Computed values

| formula | space group | system | method | remark | result |
|---|---|---|---|---|---|
| Al<sub>5</sub>P<sub>2</sub>As<sub>3</sub> | I-4m2, tetragonal | under biaxial strain of -2% in the (110) plane | DFT (PBEsol) | - | lowest zone-center optical phonon frequency (negative if imaginary) 73.55 cm-1 |
| B2 NiMn | Pm-3m | +4.5% uniaxial strain along [001] | r2SCAN meta-GGA | - | lowest zone-center optical phonon frequency (negative if imaginary) 253.4 cm-1 |
| MgPdF<sub>6</sub> | R-3, rhombohedral | constrained to the PdZnF<sub>6</sub> lattice | PET-OMAD-S (machine-learned potential) | - | lowest zone-center optical phonon frequency (negative if imaginary) 128.4 cm-1 |
| Li3POSe3 | Cm | - | DFT (PBEsol) | - | lowest zone-center optical phonon frequency (negative if imaginary) 66.16 cm-1; one-third of the trace of the high-frequency dielectric tensor 5.191; orientationally averaged refractive index in the long-wavelength limit 2.278 |
| SrRaSeTe | R3m, rhombohedral | - | PET-MAD-S 1.6 (machine-learned potential) | - | lowest zone-center optical phonon frequency (negative if imaginary) 58.37 cm-1 |
| Ag<sub>3</sub>Co<sub>2</sub>Ti<sub>3</sub> | P-62m, hexagonal | constrained to the Ti<sub>3</sub>Co<sub>2</sub>Cu<sub>3</sub> lattice | DFT (PBEsol) | - | lowest zone-center optical phonon frequency (negative if imaginary) 88.22 cm-1 |
| Sr2CuInO3S | P4/nmm | +0.8% biaxial strain in the (001) plane | SevenNet-0 (machine-learned potential) | - | lowest zone-center optical phonon frequency (negative if imaginary) -73.94 cm-1 |
| α-VSr<sub>2</sub>O<sub>4</sub> | - | under biaxial strain of +2.4% in the (100) plane, other dimensions fixed | r2SCAN meta-GGA | - | lowest zone-center optical phonon frequency (negative if imaginary) 113.6 cm-1 |
| InZn<sub>2</sub>Ti<sub>3</sub> | Cmmm, orthorhombic | - | MACE-MPA-0 (machine-learned potential) | - | lowest zone-center optical phonon frequency (negative if imaginary) 120.1 cm-1 |
| CuTi<sub>3</sub> | Pm-3n, cubic | constrained to the Ti<sub>3</sub>Au lattice | HISS+SOC | - | lowest zone-center optical phonon frequency (negative if imaginary) 123.5 cm-1 |
| MgGeO<sub>3</sub> | P2<sub>1</sub>/m, monoclinic | under biaxial strain of +1.2% in the (001) plane | rVV10 | - | lowest zone-center optical phonon frequency (negative if imaginary) 84.87 cm-1 |
| RbLiZnF6 | P312 | - | PET-OMAD-S (machine-learned potential) | - | lowest zone-center optical phonon frequency (negative if imaginary) 66.77 cm-1 |
| W<sub>2</sub>HfN | Cmmm, orthorhombic | - | PET-OMat-S (machine-learned potential) | - | lowest zone-center optical phonon frequency (negative if imaginary) 40.44 cm-1 |
| TiTa2WN4 | P3m1 | - | HSE06 hybrid DFT | - | lowest zone-center optical phonon frequency (negative if imaginary) 103.3 cm-1 |
| ZrLiRb<sub>2</sub>OF<sub>5</sub> | I4mm, tetragonal | - | r2SCAN meta-GGA | - | lowest zone-center optical phonon frequency (negative if imaginary) 79.21 cm-1; one-third of the trace of the high-frequency dielectric tensor 2.339; orientationally averaged refractive index in the long-wavelength limit 1.530; refractive index difference n<sub>e</sub> − n<sub>o</sub> 0.050 |
| CoFe<sub>2</sub>Ge | P4/mmm, tetragonal | - | HSE06 hybrid DFT | - | lowest zone-center optical phonon frequency (negative if imaginary) 172.8 cm-1 |
| MnBa<sub>2</sub>O<sub>3</sub> | Immm, orthorhombic | - | HSE06 hybrid DFT | - | lowest zone-center optical phonon frequency (negative if imaginary) 91.76 cm-1 |
| ZnNiRuY<sub>2</sub> | Imm2, orthorhombic | under biaxial strain of +1% in the (001) plane | MACE-MPA-0 (machine-learned potential) | - | lowest zone-center optical phonon frequency (negative if imaginary) 90.05 cm-1 |
| AlAuRh<sub>2</sub> | P4/mmm, tetragonal | - | HISS | - | lowest zone-center optical phonon frequency (negative if imaginary) 90.00 cm-1 |
| RuMn<sub>2</sub>C<sub>6</sub>As<sub>6</sub> | P-31m, trigonal | - | r2SCAN meta-GGA | - | lowest zone-center optical phonon frequency (negative if imaginary) 29.08 cm-1 |
| SeOCl2 | P21/m | - | r²SCAN+D3(BJ) | - | lowest zone-center optical phonon frequency (negative if imaginary) 35.83 cm-1 |
| SrC6 | R-3m | - | PET-OMat-S (machine-learned potential) | - | lowest zone-center optical phonon frequency (negative if imaginary) 142.5 cm-1 |
| Al<sub>3</sub>In<sub>2</sub>N<sub>5</sub> | R3m, rhombohedral | - | DFT (PBEsol) | - | lowest zone-center optical phonon frequency (negative if imaginary) 61.08 cm-1; mean phonon thermal conductivity κ<sub>ph</sub> at a temperature of 300 K 69.09 W m-1 K-1; phonon thermal conductivity perpendicular to the c-axis at room temperature 86.97 W m-1 K-1; isotopically pure lattice thermal conductivity κ<sub>pure</sub> at room temperature, averaged over x, y and z 69.57 W m-1 K-1 |
| AlGaPSb | P-4m2, tetragonal | pressure: 6 GPa | r2SCAN meta-GGA | - | lowest zone-center optical phonon frequency (negative if imaginary) 52.21 cm-1; mean phonon thermal conductivity κ<sub>ph</sub> at a temperature of 300 K 26.65 W m-1 K-1; phonon thermal conductivity perpendicular to the c-axis at room temperature 30.69 W m-1 K-1; lattice contribution to the c-axis thermal conductivity at room temperature 18.57 W m-1 K-1; isotopically pure lattice thermal conductivity κ<sub>pure</sub> at room temperature, averaged over x, y and z 27.38 W m-1 K-1 |
| Sn2Ge2Se3Te | Pm | +3% uniaxial strain along [010] | r²SCAN+rVV10 | - | lowest zone-center optical phonon frequency (negative if imaginary) 28.67 cm-1 |
| Sc<sub>2</sub>AsTe | P6<sub>3</sub>/mmc, hexagonal | under biaxial strain of -2% in the (0001) plane | PET-OMat-S (machine-learned potential) | - | lowest zone-center optical phonon frequency (negative if imaginary) 78.72 cm-1 |
| Au<sub>4</sub>Cr | I4/m, tetragonal | - | PET-OMat-S (machine-learned potential) | not the ground state | lowest zone-center optical phonon frequency (negative if imaginary) 64.67 cm-1 |
| Al<sub>2</sub>In<sub>4</sub>As<sub>3</sub>Sb<sub>3</sub> | P3m1, trigonal | constrained to the In<sub>4</sub>Ga<sub>2</sub>As<sub>3</sub>Sb<sub>3</sub> lattice | r2SCAN meta-GGA | - | lowest zone-center optical phonon frequency (negative if imaginary) 26.39 cm-1 |
| GeSiO<sub>4</sub> | I4<sub>1</sub>md, tetragonal | - | r2SCAN meta-GGA | - | lowest zone-center optical phonon frequency (negative if imaginary) 199.3 cm-1; one-third of the trace of the high-frequency dielectric tensor 3.599; orientationally averaged refractive index in the long-wavelength limit 1.897; refractive index difference n<sub>e</sub> − n<sub>o</sub> 0.070 |
| L21 Fe<sub>2</sub>MnGe | - | - | SevenNet-l3i5 (machine-learned potential) | - | lowest zone-center optical phonon frequency (negative if imaginary) 86.45 cm-1 |
| CrHfTi | Imma, orthorhombic | - | MACE-MPA-0 (machine-learned potential) | - | lowest zone-center optical phonon frequency (negative if imaginary) 31.95 cm-1 |
| Al<sub>4</sub>Pt<sub>2</sub>RhMo | P4mm, tetragonal | - | PET-OMat-S (machine-learned potential) | - | lowest zone-center optical phonon frequency (negative if imaginary) 66.35 cm-1 |